* monoclinic AgScO₂ [C2/m]: DFT-LDA volume of the unit cell 105.1 Å³, number of atoms in the cell 8
* trigonal SrZn₂Ge₂ [P3̄m1]: HSE12 unit cell volume (5 atoms) 115.9 Å³
* InSCl [R3m]: HSE06+D3 volume of the conventional unit cell (hexagonal axes) 255.1 Å³, number of atoms in the cell 9, volume per atom 28.35 Å³
* monoclinic Rb₃ScBr₄Cl₂ [C2/c]: DFT (PBE) cell volume V (40 atoms) 1673 Å³
* C15 CaAl2 [Fd-3m]: SCAN unit-cell volume (Z = 8) 505.9 Å³
* trigonal La₆GeTe₅ [P3̄m1]: rev-vdW-DF2 unit-cell volume 396.7 Å³, number of formula units Z 1, volume per atom 33.06 Å³
* tetragonal NbPt₅Zn₂ [I4/mmm]: PET-OMAD-S (machine-learned potential) cell volume (16 atoms) 235.2 Å³, volume per atom 14.70 Å³
* hexagonal TaCo₃BeB [P6/mmm]: r2SCAN meta-GGA unit cell volume (Z = 2) 121.1 Å³, volume per atom 10.09 Å³